DFT results

nickel monoboride (NiB) in Cmcm, #63, (111)-oriented surface by r²SCAN (remark: on (111), nearest to B and Ni) -> dissociative adsorption barrier of gas-phase NH3 (r2SCAN) 0.18 eV, kinetic barrier to dissociation of surface-bound NH3 with the r2SCAN meta-GGA 1.08 eV, transition-state energy ETS for dissociative adsorption of NH3 (r²SCAN) 0.18 eV